First-principles data

[r2SCAN+rVV10] perovskite barium zirconium trisulfide [Pnma]: conventional cell volume = 497.4 Å³, number of atoms in the cell = 20, volume per atom = 24.87 Å³
[DFT (PBE)] tetragonal Ca2PtBi [P4/mmm]: volume of the conventional unit cell (4 atoms) = 103.4 Å³, volume per atom = 25.85 Å³
[MACE-MPA-0 (machine-learned potential)] rhombohedral LiZrCu3Au [R3m]: volume of the conventional unit cell (hexagonal axes) = 277.1 Å³, number of formula units Z = 3, volume per atom = 15.40 Å³
[MACE-MPA-0 (machine-learned potential)] tetragonal Ga2SSe2 [I4_1md]: unit-cell volume = 576.8 Å³, number of formula units Z = 4, volume per atom = 28.84 Å³
[DFT (r2SCAN)] Sr2ScAuS6 [Fm-3m]: cell volume V (40 atoms) = 928.7 Å³, volume per atom = 23.22 Å³
[DFT (r2SCAN)] trigonal Nb5Mo4 [P-3m1]: cell volume V (9 atoms) = 151.2 Å³
[DFT (PBEsol)] YPtZn [I4mm]: unit cell volume (Z = 2) = 111.4 Å³, volume per atom = 18.56 Å³
[DFT (r2SCAN)] cubic PaIrSi [F-43m]: unit cell volume (Z = 4) = 257.6 Å³
[PET-MAD-S 1.6 (machine-learned potential)] monoclinic CaCu2Sn2 [C2/m]: cell volume (Z = 2) = 211.2 Å³, volume per atom = 21.12 Å³
[HISS] tetragonal BaMgIn3 [I-4m2]: unit cell volume (Z = 2) = 293.3 Å³
[DFT (PBEsol)] SnSiGeO6 [P1]: unit cell volume = 129.6 Å³, number of formula units Z = 1
[PET-OMat-S (machine-learned potential)] rhombohedral Cs3TaSeTe3 [R3m]: unit cell volume (hexagonal axes) = 1183 Å³, number of atoms in the cell = 24
[PBE+U] trigonal Bi3FeO6 [P31c]: unit cell volume = 318.2 Å³, number of formula units Z = 2
[PET-OMAD-S (machine-learned potential)] orthorhombic Sc3BiS2 [Immm]: unit cell volume (12 atoms) = 241.0 Å³
[DFT (r2SCAN)] tetragonal ScSiGeTaO8 [I-4m2]: volume of the conventional unit cell = 260.2 Å³, number of formula units Z = 2, volume per atom = 10.84 Å³
[hybrid DFT (HSE06)] Ni2Al3 [I4/mmm]: volume of the conventional unit cell = 125.1 Å³, number of formula units Z = 2